First-principles data

Compound	Space group	Case	Method	Remark	top zone-centre optical mode [cm^-1]
K2Ca2SbBi	P4mm, No. 99	-	SevenNet-0 (machine-learned potential)	without LO-TO splitting	164
Br3F	Cmc2_1, No. 36	at a pressure of 4 GPa	HSE06+D3	without LO-TO splitting	467